DFT results

At the DFT-PBEsol level, K4SiGeP4 (I222) (-1% uniaxial strain along [001]) shows a lowest optical phonon at the zone centre (negative if imaginary) of 75.14 cm⁻¹, a mean electronic relative permittivity of 5.917 and a long-wavelength refractive index (mean over directions) of 2.432.
At the rVV10 level, HfS4Te (C2/m) shows a calculated smallest direct gap of 0.920 eV.
According to r2SCAN with HSE06 band edges, an aluminum-for-tin substitution in Mg2P4SiSn (I-4) (growth conditions most conducive to defect formation) (remark: further charges may be stable) has a formation energy with Fermi level in mid gap of 0.53 eV.
According to DFT (r2SCAN), CuGa4PtSc2 (Amm2) has a states at the Fermi level of 0.29 per eV per atom.
According to hybrid DFT (HSE06), S2SeTe2Zn5 (Cm) (under biaxial strain of -1% in the (001) plane) has a calculated band gap of 1.9 eV.
According to DFT (r2SCAN), Ag3CuF7 (Cm) has a nearest neighbours (Cu–F) of 1.90 Å and a nearest neighbours (Ag–F) of 2.13 Å.
At the DFT (r2SCAN) level, Ba5InZn5 (P-6m2) shows an elastic constant (C11) of 41.6 GPa, an elastic constant (C12) of 20.4 GPa, an elastic constant (C13) of 13.1 GPa, an elastic constant (C33) of 50.1 GPa and an elastic constant (C44) of 13.6 GPa.
According to DFT (r2SCAN), Rb2P2SO5 (Imm2) has a mean electron mass of 0.64 electron masses.
According to HSE06+SOC, IrSSi (P21/c) has a undoped conductivity over relaxation time (900 K) of 0.00026 ×10¹⁸ per Ω m s.
According to r2SCAN+rVV10 shifted to the HSE06 gap, BaPb3S4 (Cmmm) has a refractive index at 589 nm (along a) of 3.72, a refractive index at 589 nm (along b) of 3.80 and a refractive index at 589 nm (along c) of 3.75.
At the r2SCAN with HSE06 band edges level, the tin self-interstitial in Ca2O4Sn (Pbam) (remark: further charges may be stable) shows a unpaired electrons (charge -2) of 0.00.
At the DFT-PBEsol level, Al3Pt2 (P-3m1) shows a resistivity from phonons at 300 K (in the basal plane) of 5.253 μΩ cm, a resistivity from phonons at 300 K (along c) of 9.347 μΩ cm, an electron-phonon coupling constant λ of 0.169 and an electrons' mean free path at 300 K of 29.61 nm.
According to r2SCAN+rVV10, Si22.7Al8.1Ca5.9O63.4 glass (remark: a learned potential made the glass) has a harmonic heat capacity (100 K) of 0.269 J/(g K), a harmonic heat capacity (150 K) of 0.423 J/(g K), a harmonic heat capacity (200 K) of 0.551 J/(g K), a harmonic heat capacity (250 K) of 0.655 J/(g K), a harmonic heat capacity (300 K) of 0.742 J/(g K) and a harmonic heat capacity (400 K) of 0.870 J/(g K).
According to DFT (r2SCAN), Al2Ni6Tm3(211) surface (Im-3m) (outermost layer 2 Tm, subsurface 3 Ni) has a work function of 3.5 eV.
According to DFT (r2SCAN), Cu4S4Ti (I-42m) (temperature: 300 K) has a frequency below which heat is carried in 100 nm grains (50%) of 52 cm-1 and a frequency below which heat is carried in 100 nm grains (90%) of 80 cm-1.
According to hybrid DFT (HSE06), Bi2MnSe4 (C2/m) has an electron mass in the lightest direction of 0.16 m_e, an electron mass in the heaviest direction of 0.74 m_e, an electron density of states mass of 0.51 m_e, an effective density of conduction states at 300 K of 9.2e+18 per cm³, a hole mass of 0.67 m_e and a hole mass in the lightest direction of 0.51 m_e.
At the DFT (r2SCAN) level, Rb4P2S6·6H2O (P21/c) shows a shear modulus of 9.1 GPa, a Young's modulus of 23.1 GPa, a Poisson ratio of 0.28, a density of 2.41 g/cm³, a hydrostatic bulk modulus of 17.1 GPa and a universal anisotropy index of 0.13.
According to DFT (r2SCAN), Ca3Ga4Pt2 (C2/m) has an energy of formation of -0.8 eV per atom.
At the DFT (r2SCAN) level, PbSnTe3Zn (Imm2) shows a density of states within about 0.2 eV of the Fermi level of 0.112 states/eV per atom.
According to DFT (r2SCAN), Hf2PdW (P4/mmm) has a nearest neighbours (Hf–W) of 2.84 Å and a nearest neighbours (Hf–Pd) of 2.90 Å.
According to hybrid DFT (HSE06), Ag2As3CuSr3 (R32) has a density of states within about 0.4 eV of the Fermi level of 0.091 states/eV per atom, a shear modulus (Hill average) of 32.79 GPa, a Young's modulus (Hill average) of 81.97 GPa, a highest zone-centre vibration of the computed cell of 212.4 cm⁻¹, an energy of mixing from SrCuAs and SrAgAs in the P-6m2 structure of -1.080 meV/atom and a Poisson's ratio (Hill average) of 0.250.
At the DFT (r2SCAN) level, Sc5Si2Te (I4/mcm) shows a magnetisation of 0.22 T and a spin polarisation at Fermi level of 44 %.
At the r2SCAN+U level, MnScO3 (P63cm) shows an electron mass (in the ab plane) of 0.88 m_e and an electron mass (along c) of 7.5 m_e.
At the DFT (r2SCAN) level, Co3SiZr2 (P63/mmc) shows a states at the Fermi level per eV per atom of its element (Zr 4d) of 0.58, a states at the Fermi level per eV per atom of its element (Co 3d) of 0.81 and a states at the Fermi level per eV per atom of its element (Si 3p) of 0.36.